pyrochlore yttrium dititanate / DD-r2SCANH with spin-orbit coupling / excess of the least direct gap over the band gap by DD-r2SCANH: 0.00 eV
Ca3WO6 in P21/c, holes / HSE06 + spin-orbit coupling (remark: The holes are so heavy that they may hop rather than move in bands, which the calculation assumes) / Seebeck coefficient at 600 K (doping 1e+18 per cm³): 835 μV/K / Seebeck coefficient at 600 K (doping 1e+19 per cm³): 636 μV/K / Seebeck coefficient at 600 K (doping 1e+20 per cm³): 438 μV/K / Seebeck coefficient at 600 K (doping 1e+21 per cm³): 238 μV/K